Calculated properties

When PtCoW2 (I4/mmm) is calculated with r2SCAN, the states at the Fermi level is 0.58 per eV per atom.
We ran r2SCAN on a (10-10)-oriented FeZr6Te2 surface (P-62m) (Zr-terminated, with Te beneath) and found that its outer atoms move out from slab middle (Zr) is -0.39 Å.
When Ba2TeSe (R-3m) is calculated with r²SCAN+rVV10, the field gradient Vzz (Se) is -1.25 ×10²¹ V/m² and the field gradient's asymmetry (Se) is 0.00.
When CH6CaCl3N3 (Pnma) is calculated with r²SCAN+rVV10, the volume is 16 Å³ per atom.
When Mn2YC2 (Fddd) is calculated with r2SCAN, the permittivity at 633 nm (ε1) is 1.8 and the permittivity at 633 nm (ε2) is 17.
When IrBaNa (R-3m) is calculated with r2SCAN, the field gradient Vzz (Na) is 0.23 ×10²¹ V/m², the field gradient's asymmetry (Na) is 0.00, the quadrupole coupling size (Na) is 0.578 MHz, the highest NQR line (Na) is 0.289 MHz, the field gradient Vzz (Ba) is -7.00 ×10²¹ V/m² and the field gradient's asymmetry (Ba) is 0.00.
We ran r2SCAN on a neutral Ca vacancy in beta-Ca2SiO4 (P21/c) (site 4e at 0.3 0.66 0.57, Ca-rich) and found that its formation energy is 9.3 eV.
We ran r2SCAN on MgS (R3m) (at 600 K) and found that its frequency below which heat is carried in 100 nm grains (50%) is 117 cm-1 and its frequency below which heat is carried in 100 nm grains (90%) is 216 cm-1.
When Ga2Se (P-3m1) is calculated with r²SCAN with the coupling to phonons, the Sommerfeld coefficient γ in r2SCAN, with any correction for spin-orbit coupling is 3.32 mJ/(mol K²).
We ran a dielectric-dependent hybrid+SOC on a PbTiO3/KTa0.5Nb0.5O3 heterostructure grown on KTa0.5Nb0.5O3(001) and found that its hole barrier from the first layer into the second is 1.127 eV, its theoretical first layer's gap is 2.364 eV and its theoretical second layer's gap is 3.288 eV.
When Ga2Sr3 (C2/c) is calculated with r2SCAN, the volume is 33 Å³ per atom.
When TlLaSe2O6 (C2/c) is calculated with r2SCAN, the distance to the next valence band is 0.00 eV.